ZrIn$_2$ in #141 was studied in r2SCAN meta-GGA, where its volume of the conventional unit cell equals 531.5 Å³ and its number of formula units Z equals 8.
Ca$_2$YGa$_6$ in #191 was studied in r2SCAN meta-GGA, where its unit-cell volume equals 198.8 Å³, its number of formula units Z equals 1 and its volume per atom equals 22.09 Å³.
Within rVV10, C$_{17}$H$_{22}$O$_5$S in #1 is found to have a volume of the conventional unit cell (45 atoms) of 397.9 Å³.
Within HSE06 hybrid DFT, Y3Sc2InN6 in Cmmm is found to have a volume of the unit cell (Z = 2) of 317.4 Å³ and a volume per atom of 13.23 Å³.